First-principles data

Ni5Al3 (Pbam)
functional: r²SCAN
resistivity times mean free path along worst axis: 17.9 ×10⁻¹⁶ Ω m²

In3PtIrTi3 (P-6, #174)
functional: r²SCAN
resistivity times mean free path along worst axis: 55.2 ×10⁻¹⁶ Ω m²
spin polarisation of current: 5 %

SnGaSr2S5 (Cmc21, #36)
functional: r²SCAN
resistivity times mean free path along worst axis: 74.5 ×10⁻¹⁶ Ω m²

Ir5Rh2Ni2 (C2/m, #12)
functional: r²SCAN
resistivity times mean free path along worst axis: 14.2 ×10⁻¹⁶ Ω m²

SnFe8Hf3 (R3m, #160)
functional: r²SCAN
resistivity times mean free path along worst axis: 30.2 ×10⁻¹⁶ Ω m²
spin polarisation of current: 28 %

InAu7Ba2 (P-4m2, #115)
functional: r²SCAN
resistivity times mean free path along worst axis: 22.6 ×10⁻¹⁶ Ω m²

MoIr2 (Cmcm)
functional: r²SCAN
resistivity times mean free path along worst axis: 13.8 ×10⁻¹⁶ Ω m²

Hf4AgN3 (R-3m, #166)
functional: r²SCAN
resistivity times mean free path along worst axis: 50.9 ×10⁻¹⁶ Ω m²